Calculated properties

* Ge3Si13 in #1, N-for-Ge substitution (NGe), site 1a at 0 0 0: r2SCAN with HSE06 band edges zero phonon line (hole capture at charge -1) 0.84 eV, relaxation energy (hole capture at charge -1) 0.22 eV, mean phonon energy (hole capture at charge -1) 32 meV, lower bound on the Huang Rhys factor (hole capture at charge -1) 6.6, classical barrier to nonradiative capture (hole capture at charge -1) 0.45 eV, emission peak if radiative (hole capture at charge -1) 0.63 eV
* Mn2S4V in #12, (001) face, 5.2 Å film: r²SCAN density of states within about 0.2 eV of the Fermi level 0.300 states/eV per atom, spin polarisation near the Fermi level 92.50 %, largest spin moment on one atom 3.809 μB